DFT results

| Crystal | Method | Unit-cell volume (Z = 1) [Å³] | Volume per atom [Å³] |
|---|---|---|---|
| CsCl-type RhZn | PET-OMat-S (machine-learned potential) | 27.61 | 13.81 |